Calculated properties

- U₃CaK₄O₁₂ [Im3̄m, No. 229]: HSE06 electronic part of the relative permittivity (ε_el) 3.74, refr. index 1.93, optical birefringence 0.000, R (below E_g) 0.101, electronic polarizability 36.3 Å³ per formula unit